First-principles data

compound  symmetry  system  functional  calculated band gap [eV]
Ni$_3$GeTe$_2$  -  2D sheet, bilayer, 0° twist, Te atop Ge  HSE06+D3(BJ)  0.0
Sr2ZnNbO6  C2/m  -  HSE06  0.0
orthorhombic VRuCoPt  Pmmm  -  BLYP  0.0
monoclinic Zn$_2$RhF$_8$  C2/m  -  r²SCAN  0.4